{"compound": "Mg24HgZn7O32", "space_group": "P4/mmm, tetragonal", "method": "r2SCAN meta-GGA", "unit cell volume [Å³]": 615.0, "number of formula units Z": 1, "volume per atom [Å³]": 9.610}
{"compound": "CSi2", "space_group": "P3m1, trigonal", "method": "DFT (PBE)", "unit-cell volume (12 atoms) [Å³]": 151.2}
{"compound": "AgBiSeF2", "space_group": "Cmcm, orthorhombic", "method": "r2SCAN meta-GGA", "cell volume V (Z = 4) [Å³]": 434.6, "volume per atom [Å³]": 21.73}
{"compound": "V2Mo", "space_group": "I4/mmm, tetragonal", "method": "r²SCAN+SOC", "cell volume [Å³]": 83.71, "number of formula units Z": 2}
{"compound": "SrBF4I", "space_group": "F-43m, cubic", "method": "PET-MAD-S 1.6 (machine-learned potential)", "cell volume (28 atoms) [Å³]": 490.2}
{"compound": "Be2Cd3STe4", "space_group": "R3m, rhombohedral", "method": "r2SCAN meta-GGA", "cell volume (hexagonal axes, 30 atoms) [Å³]": 849.5}
{"compound": "4H-Si", "space_group": "P63/mmc", "method": "PET-MAD-S 1.6 (machine-learned potential)", "unit cell volume [Å³]": 161.5, "number of atoms in the cell": 8}
{"compound": "α-Zr", "space_group": "P63/mmc", "method": "r2SCAN meta-GGA", "unit cell volume (2 atoms) [Å³]": 46.98}